According to rev-vdW-DF2, In2Ag2GeSe6 [Cc] has a cell volume (44 atoms) of 1162 Å³. At the PET-OMat-S (machine-learned potential) level, Sn2Zn2Ba [P4/nmm] shows a unit cell volume of 264.4 Å³ and a number of formula units Z of 2.